First-principles data

Sr<sub>3</sub>MgPt<sub>3</sub> in No. 63 by DFT (r2SCAN) => electronic DOS at the Fermi energy 0.40 per eV per atom
Co<sub>2</sub>AuAl<sub>3</sub> in No. 123 by DFT (r2SCAN) => electronic DOS at the Fermi energy 0.25 per eV per atom
Sr5Mg18Si13 in P-62m by DFT (r2SCAN) => electronic DOS at the Fermi energy 0.064 per eV per atom
Sc<sub>5</sub>Fe<sub>2</sub>Ag in No. 140 by DFT (r2SCAN) => electronic DOS at the Fermi energy 0.87 per eV per atom
Ba<sub>2</sub>MgZn in No. 123 by DFT (r2SCAN) => electronic DOS at the Fermi energy 0.72 per eV per atom